Computed values

## Zn3MnS4 (P3m1)
r2SCAN meta-GGA results
hole mass (in the ab plane): 4.5 m_e